Calculated properties

- beta-SeO2 (space group Pmc21), (110) surface, ending in O over SeO: r²SCAN+rVV10 surface energy γ 0.35 J m⁻²
- NaGaIn2Cl6 (space group No. 148): GGA-PBEsol frequency of the lowest Γ-point optical mode (negative values denote imaginary frequencies) 44.00 cm^-1, direction-averaged optical dielectric constant 4.032, polarization-averaged long-wavelength refractive index 2.008, linear birefringence (e-ray index minus o-ray index) 0.062
- beta-indium monoselenide, point defect Cu_i: a hydrogen-like model (on r²SCAN+rVV10's band mass) (remark: a hydrogen-like estimate) position of the defect's donor level below E_CBM 0.02 eV, ionization energy of the deepest defect level, measured from the nearer band edge 0.02 eV
- P63/mmc LiO(11-20) on I-42d CuGaS2(110): r²SCAN+rVV10 with HSE06 band edges VBM of LiO relative to CuGaS2 -1.57 eV, CBM of LiO relative to CuGaS2 0.605 eV
- CaMg2Sb2 (space group No. 164), (10-12) face, top layer a half-occupied layer of Ca, then Mg: r²SCAN+rVV10 Δz of surface Ca (positive away from the slab center) -0.27 Å
- Mn2InTiTe5 (space group No. 156): r²SCAN+rVV10 ΔH_f -0.53 eV per atom
- Tl2Ga4Te9 (space group No. 83), (110) face: r²SCAN VBM depth below vacuum 4.91 eV
- Al3BPAsSb2 (space group No. 38): r²SCAN-L mean atomic volume 22.8 Å3/atom
- CoNi2Ir (space group No. 119): r²SCAN d_NN(Co–Ir) 2.53 Å, d_NN(Co–Ni) 2.53 Å, Ni–Ni nearest-neighbor distance 2.53 Å
- CrPSe3S (space group No. 12): r²SCAN+rVV10 Cr phonon band center 226 cm^-1, P phonon band center 371 cm^-1, Se phonon band center 148 cm^-1, S phonon band center 253 cm^-1
- Cu2ScGaO4 (space group No. 164), temperature: 600 K: r²SCAN size of cubic forces relative to harmonic forces in per cent for classical thermal motion 26, Γ_4ph as a percentage of Γ_total for heat-carrying phonons 19, coherence contribution to lattice thermal conductivity in percent 6
- C17H20F2N4O3S (space group P1): r²SCAN+rVV10 shear modulus 7.3 GPa, modulus of elasticity in tension 18.8 GPa, Poisson's ratio ν 0.29, density ρ 1.60 g/cc, incompressibility K 13.0 GPa, elastic anisotropy index Aᵁ 4.2